Compound & Symmetry & Theory & Result \\
\hline
SnVSe$_4$ & C2/m & r2SCAN+rVV10 & mean Bader charge on tin atoms 1.31 e; mean Bader charge on vanadium atoms 1.44 e; mean Bader charge on selenium atoms -0.69 e \\
AgTaS$_2$ & P6$_3$/mmc & r2SCAN & mean Bader charge on silver atoms 0.31 e; mean Bader charge on tantalum atoms 1.65 e; mean Bader charge on sulfur atoms -0.98 e \\
Mg$_5$NiAg$_2$ & Pbam & r2SCAN & mean Bader charge on magnesium atoms 1.46 e; mean Bader charge on nickel atoms -2.65 e; mean Bader charge on silver atoms -2.34 e \\
Sc$_5$TiN$_6$ & C2/m & r2SCAN & mean Bader charge on scandium atoms 1.84 e; mean Bader charge on titanium atoms 1.98 e; mean Bader charge on nitrogen atoms -1.86 e \\
Ba2CaO2F2 & I4/mmm & r2SCAN & mean Bader charge on barium atoms 1.57 e; mean Bader charge on calcium atoms 1.53 e; mean Bader charge on oxygen atoms -1.47 e; mean Bader charge on fluorine atoms -0.88 e \\
PrDyCrN$_4$ & P2$_1$/m & r2SCAN & mean Bader charge on praseodymium atoms 2.06 e; mean Bader charge on dysprosium atoms 1.99 e; mean Bader charge on chromium atoms 1.73 e; mean Bader charge on nitrogen atoms -1.44 e \\
C$_{10}$H$_9$NO$_3$S & P$\bar{1}$ & r2SCAN+rVV10 & mean Bader charge on carbon atoms 0.14 e; mean Bader charge on hydrogen atoms 0.09 e; mean Bader charge on oxygen atoms -1.31 e; mean Bader charge on nitrogen atoms -1.41 e; mean Bader charge on sulfur atoms 3.11 e \\
FePdTeO$_6$ & P4$_2$nm & r2SCAN+U & mean Bader charge on iron atoms 1.98 e; mean Bader charge on palladium atoms 1.40 e; mean Bader charge on tellurium atoms 3.39 e; mean Bader charge on oxygen atoms -1.13 e \\
A-type Dy$_2$O$_3$ & - & r2SCAN & mean Bader charge on dysprosium atoms 2.15 e; mean Bader charge on oxygen atoms -1.43 e \\
Y3AlN & Cmcm & r2SCAN & mean Bader charge on yttrium atoms 1.39 e; mean Bader charge on aluminum atoms -2.11 e; mean Bader charge on nitrogen atoms -2.05 e \\
CsTbHgSe$_3$ & Cmcm & r2SCAN+rVV10 & mean Bader charge on cesium atoms 0.81 e; mean Bader charge on terbium atoms 1.90 e; mean Bader charge on mercury atoms 0.23 e; mean Bader charge on selenium atoms -0.98 e \\
Na$_3$Co$_5$O$_{10}$ & Cm & r2SCAN+U & mean Bader charge on sodium atoms 0.88 e; mean Bader charge on cobalt atoms 1.56 e; mean Bader charge on oxygen atoms -1.05 e \\
ordered Na$_{0.8}$Li$_{0.2}$Bi & P4/mmm & r2SCAN+rVV10 & mean Bader charge on sodium atoms 0.81 e; mean Bader charge on lithium atoms 0.88 e; mean Bader charge on bismuth atoms -0.82 e \\
Ba$_6$CuAg$_3$ & P2$_1$/m & r2SCAN & mean Bader charge on barium atoms 0.87 e; mean Bader charge on copper atoms -1.27 e; mean Bader charge on silver atoms -1.32 e \\
WMoMn2P4 & P-6m2 & r2SCAN & mean Bader charge on tungsten atoms 0.99 e; mean Bader charge on molybdenum atoms 0.86 e; mean Bader charge on manganese atoms 0.84 e; mean Bader charge on phosphorus atoms -0.88 e \\
RhPdAl$_2$ & P4/mmm & r2SCAN & mean Bader charge on rhodium atoms -2.16 e; mean Bader charge on palladium atoms -1.76 e; mean Bader charge on aluminum atoms 1.96 e \\